- RbNaSnF6 (Pbcn, #60): r2SCAN unit cell volume 1157 Å³, number of formula units Z 8
- TaNbNiSi2 (Cm): BEEF-vdW unit cell volume (Z = 2) 142.8 Å³
- wurtzite BeO (P6_3mc, #186): r2SCAN unit cell volume 27.52 Å³, number of atoms in the cell 4
- Na3H2F (Immm): PBE0-1/3+SOC unit cell volume (12 atoms) 158.5 Å³
- Tl2OsBr4F2 (C2/m): r²SCAN+rVV10 unit cell volume (Z = 2) 455.4 Å³
- LiBe2SnGe (P4/nmm, #129): PET-OMAD-S (machine-learned potential) unit cell volume 159.6 Å³, number of atoms in the cell 10
- Cu2C3S3 (P-1, #2): PET-OMAD-S (machine-learned potential) unit cell volume (Z = 2) 228.0 Å³, volume per atom 14.25 Å³
- HgO (Pm-3m, #221): r2SCAN unit cell volume 26.75 Å³, number of formula units Z 1, volume per atom 13.37 Å³
- Li4MgAl (Immm, #71): r²SCAN+rVV10 unit cell volume (12 atoms) 214.7 Å³, volume per atom 17.89 Å³
- FePt3Ni2 (P2/m): EAM (force field) unit cell volume (12 atoms) 152.1 Å³, volume per atom 12.67 Å³
- Ni4GaGe (Pmn2_1, #31): r2SCAN unit cell volume 137.2 Å³, number of formula units Z 2, volume per atom 11.43 Å³
- TiMoN2 (P-3m1): PBEsol unit cell volume 38.45 Å³, number of atoms in the cell 4
- Sn4SeS3 (Cm, #8): PBEsol unit cell volume 470.4 Å³, number of formula units Z 2
- Zr2CoNiSi4 (Pm, #6): CHGNet 0.3.0 (machine-learned potential) unit cell volume (8 atoms) 119.5 Å³
- MgGe2HfO5 (P3m1, #156): rVV10 unit cell volume 138.0 Å³, number of formula units Z 1
- CaAuAs (P6_3/mmc, #194): r²SCAN+rVV10 unit cell volume (6 atoms) 131.9 Å³
- ZnCo4Fe3O8 (R-3m, #166): r2SCAN unit cell volume (hexagonal axes) 458.9 Å³, number of formula units Z 3
- ordered Al0.8Ga0.2P0.8As0.2 (Imm2, #44): PET-OMat-S (machine-learned potential) unit cell volume 427.7 Å³, number of atoms in the cell 20, volume per atom 21.38 Å³
- AgBiW2O8 (C2/m, #12): r2SCAN unit cell volume 643.2 Å³, number of atoms in the cell 48, volume per atom 13.40 Å³
- Na3UGe2Te6 (C2/m, #12): r²SCAN+rVV10 unit cell volume 716.9 Å³, number of formula units Z 2
- HfLi2Ag2Hg (Cm, #8): PET-MAD-S 1.6 (machine-learned potential) (remark: doubtful: it relaxed to a cell whose proportions differ from the given one's by over 8%) unit cell volume (12 atoms) 215.6 Å³
- RuOsGa2Al2 (P4/mmm, #123): r2SCAN unit cell volume (6 atoms) 82.92 Å³
- SiGe5Sb8 (Cc, #9): HSE12 unit cell volume 1719 Å³, number of formula units Z 4, volume per atom 30.70 Å³
- rhombohedral graphite (C) (R-3m, #166): r²SCAN+rVV10 unit cell volume (hexagonal axes, 6 atoms) 52.44 Å³, volume per atom 8.740 Å³